Calculated properties

We ran r2SCAN on Ca2Pt7InP3 (I-4m2) and found that its interband imaginary permittivity ε″ at 3 eV is 10 and its interband imaginary permittivity ε″ at 5 eV is 7.4.
We ran r²SCAN+rVV10 on La6SiP2Te3 (C2/m) and found that its interband imaginary permittivity ε″ at 3 eV is 7.6 and its interband imaginary permittivity ε″ at 5 eV is 8.4.
When orthorhombic Y3Ag2Sn (#65) is calculated with r2SCAN, the interband imaginary permittivity ε″ at 3 eV is 11 and the interband imaginary permittivity ε″ at 5 eV is 6.1.
When orthorhombic SrLa4Bi5 (#71) is calculated with r²SCAN+rVV10, the interband imaginary permittivity ε″ at 0.5 eV is 18, the interband imaginary permittivity ε″ at 0.75 eV is 13, the interband imaginary permittivity ε″ at 1 eV is 12, the interband imaginary permittivity ε″ at 1.25 eV is 10, the interband imaginary permittivity ε″ at 1.5 eV is 9.3 and the interband imaginary permittivity ε″ at 2 eV is 7.8.
When tetragonal LaRuGeN (#129) is calculated with r2SCAN, the interband imaginary permittivity ε″ at 0.5 eV is 31, the interband imaginary permittivity ε″ at 0.75 eV is 24, the interband imaginary permittivity ε″ at 1 eV is 11, the interband imaginary permittivity ε″ at 1.25 eV is 8.6, the interband imaginary permittivity ε″ at 1.5 eV is 5.0 and the interband imaginary permittivity ε″ at 2 eV is 11.
We ran r2SCAN on tetragonal IrAuZn2 (#123) and found that its interband imaginary permittivity ε″ at 3 eV is 14 and its interband imaginary permittivity ε″ at 5 eV is 8.7.
We ran r2SCAN on monoclinic CaLaRu2Si4 (#6) and found that its interband imaginary permittivity ε″ at 0.5 eV is 53, its interband imaginary permittivity ε″ at 0.75 eV is 33, its interband imaginary permittivity ε″ at 1 eV is 22, its interband imaginary permittivity ε″ at 1.25 eV is 16, its interband imaginary permittivity ε″ at 1.5 eV is 16 and its interband imaginary permittivity ε″ at 2 eV is 14.
When NdCd (Pm-3m) is calculated with r2SCAN, the interband imaginary permittivity ε″ at 0.5 eV is 26, the interband imaginary permittivity ε″ at 0.75 eV is 25, the interband imaginary permittivity ε″ at 1 eV is 28, the interband imaginary permittivity ε″ at 1.25 eV is 29, the interband imaginary permittivity ε″ at 1.5 eV is 20 and the interband imaginary permittivity ε″ at 2 eV is 17.